Simulation summary

When a Pd(Sb) center in LaPdSbO6 (P312) (in equilibrium with the phases into which the crystal would decompose) is calculated with r²SCAN with HSE06 band edges, the formation energy with Fermi level at valence band top (charge -1) is 3.07 eV.
We ran r²SCAN+rVV10 on Ba2BiInS5 (Cmc21) and found that its electron density of states mass is 0.36 m_e, its effective density of conduction states at 300 K is 5.4e+18 per cm³, its distance to the next conduction band is 0.34 eV, its hole mass is 1.0 m_e, its hole density of states mass is 1.6 m_e and its effective density of valence states at 300 K is 5.2e+19 per cm³.
We ran PBEsol on Ni2Te3 (R-3) and found that its bulk modulus is 82 GPa.
When LaRhPdSnSb (P4/nmm) is calculated with r2SCAN, the field gradient Vzz (Sb) is 1.03 ×10²¹ V/m², the field gradient's asymmetry (Sb) is 0.00, the quadrupole coupling size (Sb) is 13.5 MHz and the highest NQR line (Sb) is 4.06 MHz.
We ran r²SCAN+SOC on electrons as charge carriers in Cu2InAlSe2S2 (C2) (remark: The undoped crystal's own electrons and holes change the coefficient by 10 μV/K or more up to 10¹⁸ per cm³ at 900 K, and the second set's often at heavier doping and lower temperature too. Those values hang on the gap, and on giving electrons and holes the same relaxation time. r2SCAN usually makes a gap too narrow. HSE06 gives these bands a gap of 1.71 eV) and found that its highest power factor over relaxation time (with a coefficient of at least 100 microvolt per K, 900 K) is 7.5 ×10¹⁰ W/(m K² s).
When the random-alloy phase of CuB0.875Ga0.125S2 (I-42d) is calculated with HSE06, the calculated band gap is 2.81 eV.
When Zr3TaZn8 (R3m) is calculated with r2SCAN, the net moment is 0.00 μB/atom.
We ran r²SCAN with HSE06 band edges on a C(O) center in dicalcium hexaborate (P21/c) (site 4e at 0.11 0.64 0.03) (remark: further charges may be stable) and found that its zero phonon line (electron capture at charge 0) is 3.96 eV, its relaxation energy (electron capture at charge 0) is 1.20 eV, its mean phonon energy (electron capture at charge 0) is 106 meV, its lower bound on the Huang Rhys factor (electron capture at charge 0) is 11.4, its classical barrier to nonradiative capture (electron capture at charge 0) is 1.57 eV and its emission peak if radiative (electron capture at charge 0) is 2.75 eV.
We ran r2SCAN on Y6MgSi2Se14 (P3) and found that its electron mass (in the ab plane) is 0.98 m_e and its electron mass (along c) is 0.81 m_e.
When PdIn2 (I4/mcm) is calculated with HSE12, the density of states within about 0.4 eV of the Fermi level is 0.322 states/eV per atom.
We ran r²SCAN+rVV10 on AgTeS2O8 (C2/m) and found that its bulk over shear modulus is 2.36, its longitudinal sound speed is 3.64 km/s, its transverse sound speed is 1.89 km/s, its mean sound speed is 2.12 km/s, its Debye temperature is 263 K and its minimum lattice thermal conductivity is 0.72 W/(m K).
When C5H5I3GaN (P21/c) (on the lattice of C5H5Br3GaN) is calculated with HSE06+D3(BJ), the calculated smallest direct gap is 3.698 eV, the shear modulus (Hill average) is 6.89 GPa, the Young's modulus (Hill average) is 18.73 GPa and the Poisson's ratio (Hill average) is 0.359.